{"formula": "intermetallic YZrZn2", "sg": "#225", "xc": "r2SCAN meta-GGA", "unit cell volume (Z = 4) [Å³]": 325.6}
{"formula": "Ag2CdSiSe4", "sg": "#31", "xc": "HSE06+D3", "unit cell volume (16 atoms) [Å³]": 393.6}
{"formula": "iridium tantalum oxide IrTaO4", "sg": "#109", "xc": "DFT (PBEsol)", "conventional cell volume [Å³]": 269.5, "number of atoms in the cell": 24, "volume per atom [Å³]": 11.23}
{"formula": "intermetallic Sc12Ni6Pt", "sg": "#204", "xc": "r2SCAN meta-GGA", "unit cell volume [Å³]": 703.8, "number of atoms in the cell": 38, "volume per atom [Å³]": 18.52}
{"formula": "lithium palladium beryllium boride LiPd2Be13B2", "sg": "#187", "xc": "r2SCAN meta-GGA", "conventional cell volume [Å³]": 154.1, "number of atoms in the cell": 18, "volume per atom [Å³]": 8.560}
{"formula": "Cd6SSe5", "sg": "#12", "xc": "PET-OMAD-S (machine-learned potential)", "conventional cell volume [Å³]": 525.2, "number of formula units Z": 2}
{"formula": "HfTi2Te3", "sg": "P-62c", "xc": "r2SCAN meta-GGA", "cell volume [Å³]": 265.5, "number of formula units Z": 2, "volume per atom [Å³]": 22.13}
{"formula": "titanium tantalum carbide Ti2Ta2C3", "sg": "#12", "xc": "r2SCAN meta-GGA", "volume of the unit cell (14 atoms) [Å³]": 168.6}
{"formula": "IrRhAl2", "sg": "Fm-3m", "xc": "MS1", "cell volume (16 atoms) [Å³]": 212.1}
{"formula": "zinc blende InP", "xc": "DFT-LDA", "cell volume V (Z = 4) [Å³]": 196.4}
{"formula": "intermetallic Fe4Co5", "sg": "#139", "xc": "r2SCAN meta-GGA", "conventional cell volume (18 atoms) [Å³]": 204.5, "volume per atom [Å³]": 11.36}
{"formula": "lithium lead hydride LiPbH3", "sg": "#221", "xc": "r2SCAN meta-GGA", "unit-cell volume (Z = 1) [Å³]": 54.10}